Simulation summary

Compound	Space group	System	Functional	Remark	Result	experimental value
Hf2SnC MAX phase	P63/mmc	-	SOGGA	-	formation energy -0.9 eV/atom	-
AuAsF6	C2/c	-	r²SCAN	elastically unstable	elastic constant (C46) 1.1 GPa	-
BaHgS2	Pmc21	hole-type charge carriers	r2SCAN + spin-orbit coupling	-	Seebeck coefficient at 900 K (doping 1e+18 per cm³) 736 μV/K; Seebeck coefficient at 900 K (doping 1e+19 per cm³) 540 μV/K; Seebeck coefficient at 900 K (doping 1e+20 per cm³) 342 μV/K; Seebeck coefficient at 900 K (doping 1e+21 per cm³) 150 μV/K	-
Pd2ZrSi	Cmcm	-	r²SCAN	-	bulk modulus 179 GPa	-
LuCu2Si2(001)	I4/mmm	terminated by a half-occupied layer of Lu, with Si beneath	r²SCAN	-	outer atoms move out from slab middle (Lu) -0.37 Å	-
Mg2Fe3SbO9	P63/mcm	-	r2SCAN+U, by a search for non-collinear orders	-	net moment with spins free to turn 0.00 μB per formula unit	-
La2InGe2	P4/mbm	-	r²SCAN	-	superconducting temperature at other mu star (0.10) 1.7 K; superconducting temperature at other mu star (0.16) 0.55 K	-
SrCaSb4	Pm	-	r2SCAN+rVV10	-	colour CIELAB (L*) 78; colour CIELAB (a*) -2; colour CIELAB (b*) 0.00; colour CIELAB (C*) 2	-
Ba2MgH6	P-3m1	-	r²SCAN	-	bulk modulus 40 GPa	-
YAgSe2	P3m1	-	r2SCAN+rVV10	-	energy above hull 33 meV/atom; cohesive energy 4.63 eV/atom; density 5.67 g/cm³	YAgSe2 (orthorhombic, AgErSe2 type, P212121): density 5.79 g/cm³ (X-ray density)
Li4Sr3Sn2N6	C2/m	-	r²SCAN	-	highest zone-centre vibration of the computed cell 706.9 cm⁻¹	-
hexagonal La2O3	-	Ge atom occupying a La lattice site	HSE06	-	metastable transition level above valence band (+1/0) 4.03 eV; metastable transition level below conduction band (+1/0) 1.27 eV; metastable transition level above valence band (0/-1) 2.75 eV; metastable transition level below conduction band (0/-1) 2.56 eV; metastable transition level above valence band (-1/-2) 4.80 eV; metastable transition level below conduction band (-1/-2) 0.51 eV	-